First-principles data

Cl as an interstitial at the interface of NiSi2(111) on Si(111), type A, 0.49×10¹⁴ per cm²
functional: DFT (r2SCAN)
remark: another sort of site lies lower; an idealized interface; this method failed its lab check
shift of the electron barrier (doped less clean): 0.01 eV